DFT results

| Compound | Symmetry | Method | net magnetic moment (non-collinear calculation) [μB per formula unit] |
|---|---|---|---|
| Sr3Fe4O9 | Im-3 | r²SCAN+U, by a search for non-collinear orders | 0.00 |